We ran DFT (r2SCAN) on TaCrB4(11-20) [P6/mmm] (d_slab = 9.2 Å) (remark: doubtful) and found that its work function is 5.08 eV.

When the (010) surface of CaMg2Cu2 [C2/m] (8.1 Å film) is calculated with DFT-PBEsol, the work function is 3.52 eV.

We ran DFT-PBEsol on ScHfSn(10-10) [P63/mmc] and found that its work function is 3.65 eV.

When VW2Mo5(110) [I4/mmm] (W2Mo2-terminated, with VMo3 beneath) is calculated with DFT (r2SCAN), the work function is 4.71 eV.

We ran DFT (r2SCAN) on Lu2BiO2(001) [I4/mmm] (Lu-terminated, with 2 O beneath) and found that its work function is 4.12 eV.

We ran DFT-PBEsol on beta-Po(10-10) (d_slab = 6.9 Å) and found that its work function is 4.56 eV.

When WP4(001) [C2/c] (d_slab = 5.4 Å) is calculated with hybrid DFT (HSE06), the work function is 5.25 eV.

We ran hybrid DFT (HSE06) on a (100)-cut slab of Ti5Sn (approximately 8 Å thick) and found that its work function is 3.99 eV.